Simulation summary

K6Na2MnW6O24·12H2O (R-3m); r2SCAN+U; ΔE_f: -1.71 eV per atom
ZnNiIrBa (No. 160), Mg_Zn defect, 1 of 8 replaced; HSE06; density of states within about 0.4 eV of the Fermi energy: 0.404 states/eV per atom
PtGeSeS2 (No. 12); r2SCAN+rVV10; rms atomic displacement of platinum per Cartesian direction at 298 K: 0.100 Å; rms atomic displacement of germanium per Cartesian direction at 298 K: 0.108 Å; rms atomic displacement of selenium per Cartesian direction at 298 K: 0.106 Å; rms atomic displacement of sulfur per Cartesian direction at 298 K: 0.115 Å
Tm3CuSiS7 (P63); r2SCAN; hole eff. mass (ab plane): 1.0 m0; hole effective mass along the c axis: 3.5 m0
Ba2GeO4 (P21/c), La on Ba's site, site 4e at 0.04 -0.0 0.3; HSE06; E(+/-) - E_VBM: 4.41 eV; E_CBM - E(+/-): 1.42 eV
InAu3Sb (No. 63); r2SCAN; electron occupation of the 5s subshell per antimony atom: 1.8; barycentre of the filled part of the Sb 5s band referenced to the Fermi energy: -9.61 eV; electron occupation of the 5p subshell per antimony atom: 3.4; barycentre of the filled part of the Sb 5p band referenced to the Fermi energy: -3.48 eV
SnHg2SiAs4 (No. 82), under biaxial strain of -1% in the (001) plane; Hartree-Fock+SOC; average volume per atom: 26.7 Å³ per atom
Au2PtLa2 (No. 12); r2SCAN; bandwidth of hyperbolic dispersion: 0.00 eV; mean ε2 over 800–2500 nm (interband only, no Drude term): 36
Pd5Hf (No. 12); r2SCAN; ε″ (interband, 0.5 eV): 39; ε″ (interband, 0.75 eV): 38; ε″ (interband, 1 eV): 35; ε″ (interband, 1.25 eV): 31; ε″ (interband, 1.5 eV): 28; ε″ (interband, 2 eV): 23
GaNi2Sc3 (No. 123); r2SCAN; v_F,rms: 0.51 ×10⁶ m/s; electron–phonon coupling-weighted log-average phonon energy ħω_log: 12 meV; λ-weighted rms phonon frequency √⟨ω²⟩: 16 meV; EPC constant λ × second moment of the phonon energy ⟨ω²⟩: 110 meV²; phonon energy at 50% of the integrated e-ph coupling strength λ: 10 meV; maximum phonon energy: 34 meV
CuRuLa2 (No. 11); r2SCAN; density: 7.61 g/cm^3
SnSCNF (No. 62), conduction electrons; HSE06 + SOC; largest ratio of power factor to scattering time at 300 K: 20 ×10¹⁰ W/(m K² s); largest ratio of power factor to scattering time at 600 K: 35 ×10¹⁰ W/(m K² s); largest ratio of power factor to scattering time at 900 K: 49 ×10¹⁰ W/(m K² s)
BiAu2Ba2Sb (No. 187); r2SCAN+rVV10; ΔE_f: -0.98 eV per atom
Zn2Mg7As2Te6 (No. 164); r2SCAN+rVV10; modulus of elasticity in shear: 28 GPa; E-modulus: 72 GPa
Zn2K3RbH8 (No. 164); HSE06; calculated E_g^dir: 4.26 eV; calculated band gap with SOC: 4.26 eV
Fe5B2Ga (No. 140); PBEsol; ΔE_f: -0.25 eV per atom
Mo4Gd2O15 (No. 2); r2SCAN; elastic constant C44: 33.0 GPa; elastic constant C55: 29.0 GPa; elastic constant C66: 37.6 GPa; elastic constant C14: -0.2 GPa; elastic constant C15: 3.1 GPa; elastic constant C16: -5.1 GPa
Ta2Cs3OCl10 (No. 139); r2SCAN+rVV10; ΔE_f: -2.12 eV per atom
PtBaO2 (No. 63); HSE06; calculated E_g^dir: 1.89 eV; calculated band gap with SOC: 1.85 eV; calculated minimum vertical band gap in the presence of SOC: 1.85 eV
SrB2C2, thin film exposing the (100) face, ~8 Å thick ({110} of the parent tetragonal lattice), outermost B replaced by P; PBEsol; mean nearest-neighbour (NN) spacing: 1.776 Å; vertical height h between the lowest and highest atoms: 7.353 Å; shortest interatomic distance between a substituted site and the remainder of the film: 1.696 Å
gamma-tristrontium tungstate; r2SCAN (remark: has imaginary modes); electronic dielectric constant: 3.95; index of refraction (n): 1.99; birefringence: 0.015; reflectivity below the band gap: 0.109; electronic polarizability volume: 17.0 Å³ per formula unit; highest LO frequency of the IR-active modes: 837 cm-1
VBiEu2O6 (No. 36); r2SCAN; nearest-neighbour bond length d(V–O): 1.74 Å; nearest-neighbour bond length d(Bi–O): 2.22 Å; nearest-neighbour bond length d(Eu–O): 2.42 Å
HgRb2O2 (No. 139); r2SCAN; net magnetic moment μ: 0.00 Bohr magnetons per atom
V4Co3CaO12 (No. 1); r2SCAN+U; rms displacement of V along the a axis at 298 K: 0.060 Å; square root of the b-axis mean-square displacement of V at 298 K: 0.062 Å; 298 K rms displacement ⟨u_c²⟩^(1/2) of vanadium atoms: 0.062 Å; rms displacement of O along the a axis at 298 K: 0.077 Å; square root of the b-axis mean-square displacement of O at 298 K: 0.078 Å; 298 K rms displacement ⟨u_c²⟩^(1/2) of oxygen atoms: 0.079 Å
Ag2SrBaO4 (No. 139); r2SCAN; real part of the dielectric constant at a wavelength of 633 nm: 0.01; optical dielectric constant (imaginary part, 633 nm): 1.1
CrPSe4 (P-1); r2SCAN+rVV10; B/G: 1.68; speed of sound (longitudinal): 2.81 km s⁻¹; sound velocity v_T (shear mode): 1.62 km s⁻¹; mean sound speed: 1.80 km s⁻¹; Debye characteristic temperature: 183 K; minimum lattice thermal conductivity: 0.39 W/m·K
VWC2 (No. 25); LDA; average volume per atom: 9.6 Å³ per atom
C4H16Cl2N8NiS4 (No. 79); r2SCAN+rVV10; V_zz at the Ni nucleus: 4.11 ×10²¹ V/m²; η_Q(Ni): 0.00; abs(C_Q) for Ni: 16.1 MHz; highest pure quadrupole resonance frequency of nickel: 8.04 MHz; V_zz at the C nucleus: 2.98 ×10²¹ V/m²; η_Q(C): 0.28
Sn4Ti7 (No. 166); r2SCAN (remark: metallic, and in good metals electrons carry most of the heat); B/G: 2.24; speed of sound (longitudinal): 5.10 km s⁻¹; sound velocity v_T (shear mode): 2.70 km s⁻¹; mean sound speed: 3.02 km s⁻¹; Debye characteristic temperature: 335 K; minimum lattice thermal conductivity: 0.81 W/m·K
Ba3Bi2P4O16 (No. 15); r2SCAN; heat capacity per unit mass at constant volume and 298 K: 0.362 kJ/(kg K)
rhombohedral lanthanum oxyfluoride, H_i defect, at the allowed chemical potentials that minimize its formation energy; r2SCAN with HSE06 band edges; formation energy at the VBM for charge state +1: -1.66 eV; formation energy at the VBM for charge state -1: 4.97 eV
V3Cr4 (R3m), no spin; r2SCAN; ΔE_f: 0.08 eV per atom